Calculated properties

Mo₃Ru₅ (space group P-6m2) / rev-vdW-DF2 / N(E) within ~0.2 eV of EF: 0.929 states/eV per atom
BaPdAuGa (space group R3m), on the lattice of BaPdCuGa / PBEsol / N(E) within ~0.2 eV of EF: 0.550 states/eV per atom / mean Fermi velocity ⟨vF⟩: 5.586 10⁵ m/s / Hill-averaged shear modulus GH: 25.29 GPa / VRH-averaged elastic modulus E: 68.24 GPa / elastic stiffness constant C11: 129.5 GPa / elastic stiffness constant C12: 65.15 GPa
ZnSnSbBi (space group R3m) / HISS+SOC / N(E) within ~0.2 eV of EF: 0.118 states/eV per atom
U2Co2In (space group P4/mbm), (100) surface, 7.3 Å film / LDA / N(E) within ~0.2 eV of EF: 2.245 states/eV per atom / spin polarisation in the vicinity of the Fermi level: 38.96 % / maximum site-projected spin moment: 1.718 μ_B
Ti₅Pd (space group P4/mmm), -0.8% uniaxial deformation along [001] / PBEsol / N(E) within ~0.2 eV of EF: 1.288 states/eV per atom / E_strained − E_unstrained: 0.368 meV/atom / uniaxial stress (tension positive): -0.437 GPa
NbPt₆Sn (space group P4/mmm) / rSCAN / N(E) within ~0.2 eV of EF: 0.604 states/eV per atom
HfCuIn (space group P-62m), (0001) plane strained biaxially by +1% / r2SCAN-L / N(E) within ~0.2 eV of EF: 0.384 states/eV per atom / E_strained − E_unstrained: 1.605 meV/atom / average in-plane stress (σxx + σyy)/2 (tensile > 0): 1.459 GPa
CaScCu2Pb2 (space group P-3m1), +1% biaxial strain in the (0001) plane / vdW-DF3-opt2 / N(E) within ~0.2 eV of EF: 0.502 states/eV per atom / average in-plane stress (σxx + σyy)/2 (tensile > 0): 0.493 GPa
RhNi2Sn (space group P4/mmm) / HSEsol / N(E) within ~0.2 eV of EF: 0.241 states/eV per atom / spin polarisation in the vicinity of the Fermi level: -27.96 % / maximum site-projected spin moment: 0.657 μ_B
InBiS₂ (space group R-3m), (0001) plane strained biaxially by +2.4% / r2SCAN+rVV10 / N(E) within ~0.2 eV of EF: 0.143 states/eV per atom
TiMo2S6 (space group Cm) / LDA / N(E) within ~0.2 eV of EF: 0.364 states/eV per atom
CoPt₃ (space group Pm-3m), +3.6% shear deformation between [110] and [001] / LDA / N(E) within ~0.2 eV of EF: 1.360 states/eV per atom / mean Fermi velocity ⟨vF⟩: 3.282 10⁵ m/s / spin polarisation in the vicinity of the Fermi level: -38.89 % / maximum site-projected spin moment: 1.721 μ_B / E_strained − E_unstrained: 7.626 meV/atom / shear stress component: 4.980 GPa [measured: unstrained CoPt3 (L1_2 ordered, Pm-3m): ordered moment 1.64 μB (for Co, bulk, chemically ordered, polarized neutron scattering)]
lutetium (Lu) (space group P6₃/mmc), (11-20) plane strained biaxially by +3% / SG4 / N(E) within ~0.2 eV of EF: 1.800 states/eV per atom / mean Fermi velocity ⟨vF⟩: 2.767 10⁵ m/s / E_strained − E_unstrained: 15.37 meV/atom / average in-plane stress (σxx + σyy)/2 (tensile > 0): 2.904 GPa
Pb2BeZnSe4 (space group Pmmm) / vdW-DF2 / N(E) within ~0.2 eV of EF: 0.466 states/eV per atom
Ti2PtPdGa2 (space group P-6m2) / optB88-vdW / N(E) within ~0.2 eV of EF: 0.646 states/eV per atom
WPt₂Ni₂ (space group C2/m) / PBEsol+SOC / N(E) within ~0.2 eV of EF: 0.758 states/eV per atom
β-molybdenum digermanide, +3% shear deformation between [001] and [100] / HSE06 / N(E) within ~0.2 eV of EF: 0.078 states/eV per atom / E_strained − E_unstrained: 7.461 meV/atom / shear stress component: 5.359 GPa
RuPb₂ (space group P4/mmm) / WC / N(E) within ~0.2 eV of EF: 0.603 states/eV per atom / mean Fermi velocity ⟨vF⟩: 4.045 10⁵ m/s
Ba₃SrN₄I₂ (space group P1) / r2SCAN / N(E) within ~0.2 eV of EF: 0.456 states/eV per atom
Co₈N (space group Fm-3m), +4.5% shear deformation between [001] and [110] / LDA / N(E) within ~0.2 eV of EF: 1.219 states/eV per atom / spin polarisation in the vicinity of the Fermi level: -52.12 % / maximum site-projected spin moment: 1.822 μ_B / E_strained − E_unstrained: 9.353 meV/atom / shear stress component: 6.719 GPa
MgPtAl5 (space group P4/mmm) / r2SCAN-L / N(E) within ~0.2 eV of EF: 0.331 states/eV per atom
HfPtSi2 (space group Pmn21), (010) surface, 17.1 Å film / LDA (remark: doubtful) / N(E) within ~0.2 eV of EF: 0.406 states/eV per atom
NiAgTe (space group P4/nmm) / LDA / N(E) within ~0.2 eV of EF: 0.487 states/eV per atom
divanadium nitride (V₂N) (space group P4₂/mnm) / PBEsol / N(E) within ~0.2 eV of EF: 0.862 states/eV per atom
Ba₂Ir₂Zn (space group Immm) / r2SCAN+D3(BJ)-ATM / N(E) within ~0.2 eV of EF: 0.682 states/eV per atom
(100)-oriented Ti₇Rh surface (space group Immm), slab thickness = 7.7 Å / HISS / N(E) within ~0.2 eV of EF: 0.588 states/eV per atom
(100)-oriented AgCuTeO surface (space group P4/nmm), slab thickness = 7.5 Å / SG4 (remark: doubtful: this method may have relaxed the cell to another structure than the given one) / N(E) within ~0.2 eV of EF: 0.644 states/eV per atom
HfNbVN₃ (space group Cm) / r2SCAN / N(E) within ~0.2 eV of EF: 0.565 states/eV per atom / directionally averaged bare plasma frequency: 2.981 eV / directionally averaged resistivity–mean free path product: 15.03 10⁻¹⁶ Ω m²
Hf4NbC5 (space group I4/m), (100) surface, 3.6 Å film / PBEsol / N(E) within ~0.2 eV of EF: 0.498 states/eV per atom
AgLaPt (space group P4/nmm), at the lattice parameters of MgLaPt / HSE06 / N(E) within ~0.2 eV of EF: 0.380 states/eV per atom
Ta₂ReS₂Se₄ (space group P3m1) / r2SCAN+D3(BJ) / N(E) within ~0.2 eV of EF: 0.686 states/eV per atom
Mg₂Y₃ (space group P4/mmm), pressurized to 1.5 GPa / HSE06 / N(E) within ~0.2 eV of EF: 0.797 states/eV per atom